Within r2SCAN, Sr<sub>2</sub>Ag<sub>3</sub>Ga in Pmm2 is found to have an unscreened Drude plasma frequency ħω_p of 4.31 eV, a lowest principal unscreened plasma frequency of 4.06 eV, a ħω of the lowest plasmon of 8.40 eV, a −ε<sub>1</sub>/ε<sub>2</sub> at 633 nm of 1.0 and a solar absorptance of an opaque sample of 32 %.
Pd2Ag2Al in I4/mmm was studied in r2SCAN, where its N(E<sub>F</sub>) equals 0.23 per eV per atom.
Within r2SCAN, Cr<sub>4</sub>AlC<sub>2</sub>P in P-6m2 is found to have a modulus of elasticity in shear of 112 GPa, an E of 268 GPa, a Poisson ratio (ν) of 0.19, a mass per unit volume of 5.40 g/cm³, a bulk modulus of 145 GPa and a universal anisotropy factor A<sub>U</sub> of 0.08.
Within r2SCAN, TaRhFe in P6<sub>3</sub>/mmc is found to have a volume per atom of 13.7 A^3/atom.
Within r2SCAN+rVV10, MnNbS<sub>4</sub> in P2/m is found to have a volume per atom of 19.9 A^3/atom.
Within r2SCAN, Cr<sub>5</sub>CoGa<sub>3</sub> in P4/nmm is found to have a formation enthalpy of -0.07 eV atom⁻¹.
amorphous Zn52In33Si15 oxide was studied in r2SCAN+rVV10 (remark: a learned potential made the glass), where its ε<sub>∞</sub> equals 3.89 and its static dielectric constant κ equals 13.7.
C(0001) [P6<sub>3</sub>/mmc]/Te(10-10) [P3<sub>1</sub>21] was studied in r2SCAN+rVV10, where its closest atomic contact across the interface equals 3.53 Å and its interface dipole Δ equals -0.25 eV.
Within r2SCAN shifted to the HSE06 gap, Y<sub>3</sub>AlS<sub>6</sub> in Cmc2<sub>1</sub> is found to have a n(0) of 2.36, a high-frequency relative permittivity of 5.58, a refractive index at a wavelength of 589 nm of 2.48, a double refraction at long wavelengths of 0.045, a birefringence (λ = 589 nm) of 0.056 and an Abbe's number of 16.
Within r2SCAN+rVV10, Rb3KAu2Bi2 in Pm is found to have a mean Bader atomic volume of rubidium of 31.2 Å³, a mean Bader atomic volume of potassium of 25.0 Å³, a mean Bader atomic volume of gold of 37.6 Å³ and a mean Bader atomic volume of bismuth of 51.9 Å³.
melilite-type Er<sub>2</sub>Be<sub>2</sub>GeO<sub>7</sub> (300 K) was studied in r2SCAN, where its median mean free path of heat-carrying phonons equals 72 nm, its median phonon group velocity (heat-carrying modes) equals 3.3 km s⁻¹ and its median relaxation time τ of the heat carriers equals 19 ps.
Ac(HF)(BF4)2F in P21/m was studied in HSE06, where its calculated band-gap energy equals 10.05 eV.
N incorporated on the Ge sublattice in orthorhombic Ru<sub>2</sub>Ge<sub>3</sub> (Wyckoff position 8d at (0.07, 0.22, 0.96), chemical potential limit that minimizes the defect formation energy) was studied in r2SCAN with HSE06 band edges, where its defect formation energy at the valence band maximum (q = +1) equals 3.59 eV and its defect formation energy at the valence band maximum (q = -1) equals 4.45 eV.
Nb6FeSn in Pm-3 was studied in r2SCAN, where its volume per atom equals 17.7 A^3/atom.
Within r2SCAN, CrRu<sub>5</sub> in Cm is found to have a largest magnetic moment from the spin density integrated over an atomic sphere of 2.25 μ_B.
B5P2AsBiSb in P1 was studied in PET-OMat-S (machine-learned potential), where its formation enthalpy equals 0.15 eV atom⁻¹.
Within r2SCAN+D3(BJ), Ca<sub>6</sub>Si<sub>2</sub>O in P2<sub>1</sub>/c is found to have a calculated maximum gap around the Fermi energy of 0.469 eV and a calculated E<sub>LUMO</sub> − E<sub>HOMO</sub> of 0.469 eV.
Within r2SCAN, SrAu<sub>2</sub>Ga in R-3m is found to have a formation enthalpy of -0.61 eV atom⁻¹.
Sr<sub>3</sub>Pt<sub>8</sub>Ga in R3m was studied in r2SCAN, where its bulk modulus B<sub>0</sub> equals 119 GPa.
Within r2SCAN with HSE06 band edges, N incorporated on the O sublattice in delafossite CuScO<sub>2</sub> in R-3m (remark: further charges may be stable) is found to have an unpaired electron count at charge 0 of 1 and an unpaired electron count at charge -1 of 0.00.
Within r2SCAN, Cs2KRbPt2C4 in Cm (-1% biaxial strain in the (010) plane) is found to have an energy relative to the unstrained structure of 2.894 meV/atom and a mean in-plane stress σ<sub>∥</sub> (positive = tensile) of -1.727 GPa.
LaCuO3 in Pm-3m was studied in r2SCAN, where its modulus of elasticity in shear equals 110 GPa, its E equals 277 GPa, its Poisson ratio (ν) equals 0.26, its mass per unit volume equals 7.34 g/cm³, its bulk modulus equals 194 GPa and its universal anisotropy factor A<sub>U</sub> equals 0.11.
Within r2SCAN+rVV10, ordered Na<sub>0.5</sub>Li<sub>0.5</sub>HgCl<sub>3</sub> in R-3 is found to have an electron effective mass for density of states calculations of 0.56 m_0, an effective DOS N<sub>c</sub> (T = 300 K) of 1.1e+19 cm^-3, a CB1–CB2 separation of 0.68 eV, an effective mass of a hole (m*<sub>h</sub>) of 2.2 m_0, a valence-band density-of-states effective mass of 8.0 m_0 and a valence-band effective DOS at 300 K of 5.7e+20 cm^-3.
Within r2SCAN, a randomly mixed alloy of CoSnZr in I4/mcm is found to have a ΔE<sub>mix</sub> of -182.3 meV/atom, a mixing enthalpy interaction parameter of -1.094 eV per shared site, a mass per unit volume of 8.19 g/cm³ and a relative excess volume V^E/V<sub>Vegard</sub> of -1.1 %.